Simulation summary

* Ge2PdPtS4Se2 (space group Cm): optB88-vdW (remark: doubtful) CBM effective mass 0.44 mₑ
* K3Li2AuF9 (potassium lithium gold fluoride) (space group C2/m): r²SCAN CBM effective mass 4.80 mₑ
* Na2Ag2TiS4 (sodium silver titanium sulfide) (space group C222): r²SCAN CBM effective mass 1.31 mₑ
* SrPtV2O8 (space group P-3m1): r²SCAN CBM effective mass 2.80 mₑ
* Dy2O13Te5 (space group P-1): r2SCAN+rVV10 CBM effective mass 1.30 mₑ
* F4Mn3O2 (space group P42/mnm): r2SCAN+U CBM effective mass 6.30 mₑ
* Ag2Bi2O4Se2Zr (space group I4/mmm): rev-vdW-DF2 CBM effective mass 0.23 mₑ
* Cd5S3SeTe2Zn (space group Cm): rev-vdW-DF2 (remark: doubtful: the gap is so narrow that the bands may be inverted) CBM effective mass 0.06 mₑ
* CsRbLi2Te2 (cesium rubidium lithium telluride) (space group P4mm): HSE CBM effective mass 0.26 mₑ
* Bi14O24Se (space group P1): r²SCAN CBM effective mass 1.50 mₑ
* Li2PbGeS3Se (space group Cmc21), Cm order with 39% unlike pairs: GGA-PBEsol (remark: doubtful) CBM effective mass 0.35 mₑ
* Ba2SrAs2 (barium strontium arsenide) (space group P-3m1): r²SCAN CBM effective mass 0.42 mₑ